Task: estimate the HSEsol result for Mg8Zn8Si16BiAs31 [P1].
Answer: ΔE_f -0.30 eV/atom

Task: estimate the optB88-vdW result for Zn3PbSe4 (zinc lead selenide) [Pm-3m, No. 221] (remark: doubtful: it includes the strain energy of another functional's geometry).
Answer: ΔE_f -0.37 eV/atom

Q: What does GGA-PBEsol give for SrCa2Ni3Si6 (strontium calcium nickel silicide) [C2/m, No. 12]?
A: The ΔE_f is -0.62 eV/atom.

Task: estimate the r²SCAN+rVV10 result for MgInAlTe4 [I-4].
Answer: ΔE_f -0.65 eV/atom

Task: estimate the HSE result for ordered Cd0.5Zn0.5Se0.25Te0.75 [Pmm2, No. 25].
Answer: ΔE_f -0.63 eV/atom

Q: What does HSE give for BaCaCuIn intermetallic [R3m, No. 160]?
A: The ΔE_f is -0.22 eV/atom.

Task: estimate the r²SCAN+rVV10 result for Rb2KGdI6 [C2].
Answer: ΔE_f -1.63 eV/atom

Task: estimate the r²SCAN result for GaRh5S8 (gallium rhodium sulfide) [F-43m, No. 216].
Answer: ΔE_f -0.60 eV/atom

Measurements on MnSn2 (tetragonal, I4/mcm) find a formation enthalpy of -27.4 kJ/mol, or -0.0947 eV/atom (298 K).
Task: estimate the PET-OMat-S (machine-learned potential) result for manganese distannide (MnSn2) [P4/mmm, No. 123] (remark: not the ground state).
Answer: ΔE_f 0.15 eV/atom

Task: estimate the r²SCAN+rVV10 result for ordered Al2Ge4.5Si0.5O13 [P-1, No. 2].
Answer: ΔE_f -2.32 eV/atom

Q: What does r²SCAN give for Y6SbP2Se3 [C2/m, No. 12]?
A: The ΔE_f is -1.92 eV/atom.

Task: estimate the OFR2 result for D-type erbium sesquisulfide.
Answer: ΔE_f -2.23 eV/atom

Task: estimate the GGA-PBEsol result for Ga2SeTe2 [Imm2].
Answer: ΔE_f -0.35 eV/atom

Task: estimate the r²SCAN result for Zr5GeSb3 [P6_3/mcm, No. 193].
Answer: ΔE_f -0.89 eV/atom

Task: estimate the r²SCAN+rVV10 result for PdVSe4 (palladium vanadium selenide) [C2/m, No. 12].
Answer: ΔE_f -0.54 eV/atom

Task: estimate the GGA-PBEsol result for BaSrCu6Si2 [P21/m] (2 + 2 superlattice).
Answer: ΔE_f -0.17 eV/atom

Task: estimate the r²SCAN result for RuCu2 [P-3m1].
Answer: ΔE_f 0.20 eV/atom

Q: What does SevenNet-l3i5 (machine-learned potential) give for ordered Sn0.25Ge0.75S0.25Te0.5Se0.25 [P1, No. 1]?
A: The ΔE_f is -0.20 eV/atom.

Q: What does SOGGA11 give for CH3Br [P21/c] (remark: doubtful: it includes the strain energy of another functional's geometry)?
A: The ΔE_f is -0.06 eV/atom.

Task: estimate the r²SCAN+D4 result for L12 ZrRh3 [Pm-3m, No. 221].
Answer: ΔE_f -0.72 eV/atom

Task: estimate the HSE result for Ta2MoSi6 (tantalum molybdenum silicide) [C222, No. 21] (remark: doubtful: it includes the strain energy of another functional's geometry).
Answer: ΔE_f -0.51 eV/atom

In the lab, BeBr2 (Ibam) shows a formation enthalpy of -369.9 kJ/mol (298 K).
Task: estimate the PBE0 result for SiS2-type beryllium bromide.
Answer: ΔE_f -1.16 eV/atom

Q: What does r²SCAN+rVV10 give for KCaSiO3(OH) [P21]?
A: The ΔE_f is -2.65 eV/atom.

Task: estimate the r²SCAN result for Hf3TaNi2 [Fmm2].
Answer: ΔE_f -0.29 eV/atom

Task: estimate the r²SCAN+rVV10 result for L12 AgAu3 [Pm-3m, No. 221].
Answer: ΔE_f -0.06 eV/atom

Q: What does GGA-PBEsol give for ReIn intermetallic [P6/mmm, No. 191]?
A: The ΔE_f is 0.43 eV/atom.

Q: What does HSE06+D3 give for LaPdBi intermetallic [F-43m, No. 216]?
A: The ΔE_f is -1.23 eV/atom.

Task: estimate the r²SCAN result for Rb4CdU3O12 (rubidium cadmium uranium oxide) [Im-3m, No. 229].
Answer: ΔE_f -2.82 eV/atom

Q: What does r²SCAN+U give for NiZr2O5 (nickel zirconium oxide) [P2_1/c, No. 14]?
A: The ΔE_f is -3.12 eV/atom.

Q: What does SG4 give for Sc3Cu2Hg intermetallic [P4/mmm, No. 123]?
A: The ΔE_f is -0.34 eV/atom.

Q: What does PET-OMat-S (machine-learned potential) give for FePt3Ni3 [R3m]?
A: The ΔE_f is -0.03 eV/atom.

Q: What does PET-OMat-S (machine-learned potential) give for Ti4Mo5Al intermetallic [P4/mmm, No. 123]?
A: The ΔE_f is -0.05 eV/atom.